Computed values

Ga2Ge3La4Pb3 (space group C2); GGA-PBEsol; volume 27 A^3/atom
Ca2S4Zr (space group Pbam), absolute temperature 300 K; r²SCAN; median heat-carrier speed in the least thermally conductive direction 2.2 km/s; median lifetime of heat-carrying phonons along the direction of lowest thermal conductivity 6.7 ps
LaNaTe2 (space group R-3m); r2SCAN+D4; ΔH_f -1.7 eV atom⁻¹
TaTiV4 (space group F-43m); r²SCAN; local magnetic moment on Ti 0.23 Bohr magnetons; local magnetic moment on V 0.18 Bohr magnetons
CuSiSbS (space group R3m); TASK; hole conductivity effective mass (directional harmonic mean) 0.329 m0
Ca3O6U (space group R-3); r²SCAN; highest polar longitudinal optical phonon frequency 679 cm-1
MnNiAl2 (space group P4/mmm); r²SCAN; degree of cancellation of the positive thermal expansivity contribution by negative-γ phonon modes at T = 300 K (r2SCAN meta-GGA) 0.00 %; orientationally averaged coefficient of linear thermal expansion α_L at 300 K from fully quasiharmonic r²SCAN calculations 15.1 ppm/°C
BiLa2Pd4Sn3 (space group P-4m2); r²SCAN; EFG tensor eigenvalue V_zz for La 3.52 ×10²¹ V/m²; La-site field-gradient asymmetry parameter 0.81; La NQCC (absolute value) 17.5 MHz; highest La NQR frequency 3.49 MHz; EFG tensor eigenvalue V_zz for Bi -40.6 ×10²¹ V/m²; Bi-site field-gradient asymmetry parameter 0.00
O2RaSr (space group R-3m); r²SCAN; distance to the convex hull 49 meV/atom; atomization energy per atom 4.94 eV atom⁻¹; mass density 7.11 g cm⁻³; E_form (SOC) -2.706 eV atom⁻¹
Sr6Ga5 (space group Immm); r²SCAN; spontaneous magnetization 0.034 T; spin polarization P at the Fermi energy -76 %
AgPt2Zr (space group I4/mmm); HSEsol; volume 16 A^3/atom
SbSe3Te (space group P2_1/m); r2SCAN+rVV10; net magnetization 0.0 Bohr magnetons per atom
Cu5Zr3 (space group P4/mmm); r²SCAN (remark: metallic, and in good metals electrons carry most of the heat); bulk/shear modulus ratio 3.11; longitudinal elastic wave velocity (v_l) 4.95 km/s; transverse sound velocity 2.35 km/s; average elastic wave velocity v_m 2.64 km/s; Debye temperature 314 K; lower limit of lattice thermal conductivity 0.85 W m⁻¹ K⁻¹
InAlSnO4 (space group C2/m); r2SCAN+rVV10; ΔH_f -2.2 eV atom⁻¹
Ba2FeNbO6 (space group P4/mmm), relaxed from P4/mmm; MACE-MPA-0 (machine-learned potential); C44 82.06 GPa; ν_H 0.264; v_L (polycrystal) 6.258 km/s; v_t (polycrystal) 3.546 km/s; Debye temperature from elastic constants 487.2 K
S2SnTe2Ti (space group P-3m1); r2SCAN+rVV10; ΔH_f -0.7 eV atom⁻¹
CCaN2 (space group R-3m); vdW-DF3-opt1; calculated band gap 3.5 eV
AlCsHSb (space group R3m); PET-MAD-S 1.6 (machine-learned potential); volume 29 A^3/atom
Ag4Au3Pd (space group C2/m); r²SCAN; R(450 nm) 53 %; R(550 nm) 64 %; R(633 nm) 72 %; R(650 nm) 74 %
(110) LaOS surface (space group Cmce), outermost layer La, subsurface S; r²SCAN; surface energy σ 1.0 J/m2
Hf2Zr2C3 (space group C2/m); r²SCAN; free-carrier plasma frequency 3.7 eV; root-mean-square Fermi velocity 0.49 ×10⁶ m/s; logarithmic average phonon frequency ω_log 33 meV; ħω̄_2 46 meV; EPC constant λ × second moment of the phonon energy ⟨ω²⟩ 690 meV²; λ-weighted median phonon energy 28 meV
ZnNi4O5 (space group C2/m), (31-2) surface, ending in ZnNi4O5 over ZnNi4O5, from the bulk band edges; HSE; surface electron affinity 1.7 eV
Rb2Li2ThO4 (space group C2/m); r2SCAN shifted to the HSE06 gap; refractive index at 589 nm nearly normal to the ab plane 1.78; index of refraction at 589 nm along a principal axis tilted 8° from a 1.81; refractive index n along [010] at λ = 589 nm 1.83
GaPtZr (space group P-62c); r²SCAN; bare intraband plasma frequency ħω_p 1.80 eV; lowest of the three principal unscreened plasma energies 1.06 eV; lowest bulk plasmon energy 15.56 eV; percentage of solar radiation absorbed by an opaque slab 46 %; daylight transmission at 10 nm thickness 15 %; spectral width of the hyperbolic regime 0.00 eV
Rb2STe2Zn2 (space group C2/m); r2SCAN+SOC; spin splitting ΔE_VB 0.00 meV; coefficient α of the SOC-induced valence-band spin splitting 0.00 eV Å; SOC-induced conduction-band spin splitting 0.00 meV; spin-splitting parameter α of the conduction band 0.00 eV Å
AsCl3FRb (space group P1); HSE (remark: without LO-TO splitting); ω_max(Γ) 642 cm-1
CrGe4 (space group I4/mmm); r²SCAN; ΔH_f 0.2 eV atom⁻¹
LiS2Sb (space group C2/c); HSE06+SOC; intrinsic S(600 K) along the σ_max axis -100 μV K⁻¹; intrinsic S(900 K) along the σ_max axis -114 μV K⁻¹; undoped Seebeck coefficient along the second-best conducting direction at 600 K -110 μV K⁻¹; undoped Seebeck coefficient along the second-best conducting direction at 900 K -142 μV K⁻¹; thermoelectric power of the undoped crystal along its least conducting principal axis at 600 K 695 μV K⁻¹; thermoelectric power of the undoped crystal along its least conducting principal axis at 900 K 497 μV K⁻¹
GaInPd2 (space group P2_1); r²SCAN; R(450 nm) 53 %; R(550 nm) 62 %; R(633 nm) 62 %; R(650 nm) 61 %
ilmenite-type CuVO3 (space group R-3), Cl on O's site; r2SCAN with HSE06 band edges (remark: further charges may be stable); transition level ε(+/0) measured from the VBM 0.98 eV; transition level ε(+/0) measured down from the CBM 0.47 eV
α-BaF6Zr; r²SCAN; ion-clamped dielectric constant 2.49; lattice contribution to the static dielectric constant 8.65; optical refractive index 1.58; refractive index anisotropy (Δn) 0.026; sub-bandgap reflectance 0.050; electronic contribution to the polarizability 8.99 Å³ per formula unit
Ca3MgMnO6 (space group R-3c); r2SCAN+U; average vibrational frequency of the calcium atoms 227 cm-1; average vibrational frequency of the magnesium atoms 324 cm-1; average vibrational frequency of the manganese atoms 359 cm-1; average vibrational frequency of the oxygen atoms 413 cm-1